First-principles data

crystal; space group; system; method; surface electron affinity (EA) [eV]
HgCdTe2; Pmn21, no. 31; (1 0 0) slab, HgCdTe2-terminated, with HgCdTe2 beneath, from the bulk band edges; DFT-HSE06; 4.67